Calculated properties

| compound | space group | case | method | remark | result |
|---|---|---|---|---|---|
| Li2ZnI4 | Cmmm, #65 | - | DFT-LDA | - | calculated VBM–CBM gap 1.75 eV |
| BaNiAuGa2 | P4/nmm | - | r2SCAN meta-GGA | - | reflectance at a wavelength of 450 nm 51 %; reflectance at a wavelength of 550 nm 58 %; reflectance at a wavelength of 633 nm 64 %; reflectance at a wavelength of 650 nm 66 % |
| TaRuRhPt | Pmmm | - | r2SCAN meta-GGA | - | bulk elastic modulus 298 GPa |
| Cs7Np3O6Cl12 | I-43d, #220 | - | HSE06 hybrid DFT | - | calculated spin-resolved band gap (one channel) 3.77 eV |
| Fe3Pt12Ga | P4/mmm, #123 | - | r2SCAN meta-GGA | - | total magnetic moment per atom 0.00 μB per atom |
| Ca2Cr2O7 | P-1, #2 | - | r²SCAN+U shifted to the HSE06 gap | - | long-wavelength refractive index 2.11; optical permittivity ε_opt 4.46; 589 nm refractive index 2.15; long-wavelength Δn 0.165; birefringence value (Δn) at λ = 589 nm 0.299; lowest photon energy with direct absorption coefficient α_dir ≥ 1 μm⁻¹ 1.93 eV |
| CeSeF | P4/nmm, #129 | on the lattice of CeSF | GGA-PBEsol | - | mean nearest-neighbour (NN) spacing 2.615 Å; average distance from the Se site to its 13 nearest neighbors 3.119 Å |
| LaRu2GeSi | I4mm | - | PET-MAD-S 1.6 (machine-learned potential) | - | E_f -0.84 eV/atom |
| Mo4Ir3Pt | Cmm2, #35 | - | HSE06 hybrid DFT | - | DOS within ~0.2 eV of EF 0.479 states/eV per atom |
| NaAuGa3 | I4mm | - | r2SCAN meta-GGA | - | D(EF) with spin-orbit interaction 0.37 per eV per atom |
| cubic perovskite TlMnCl3 | Pm-3m | - | HSEsol | in its own antiferromagnetic order | total magnetic moment per atom 0.00 μB per atom |
| AlSe | Pnnm, #58 | - | r2SCAN meta-GGA | - | threshold energy for strong absorption (10 per micrometer) 2.784 eV; R(589 nm) 22.84 %; 589 nm refractive index 2.829; imaginary refractive index (589 nm) 0.072; 193 nm refractive index 1.840; imaginary refractive index (193 nm) 2.096 |